Simulation summary

Formula & Space group & Theory & Result \\
\hline
F$_{2}$K$_{2}$O$_{5}$P$_{2}$ & C2/c & r2SCAN shifted to the HSE06 gap & direct absorption edge (α = 1 μm⁻¹) 8.11 eV; calculated optical absorption onset relative to E$_{g}$ 1.01 eV; direct absorption edge (α = 10 μm⁻¹) 9.14 eV; α$_{direct}$ at λ = 589 nm 0.00 per μm; ideal solar cell efficiency for a 0.5 μm thick absorber with direct absorption only 0.0 % \\
Co$_{2}$Fe$_{2}$Ni$_{5}$ & C2/m & DFT (PBEsol) & average DOS within approximately ±0.2 eV of the Fermi level 1.010 states/eV per atom; spin polarization P close to the Fermi level -66.93 %; maximum spin magnetic moment on a single atom 2.615 μ_B \\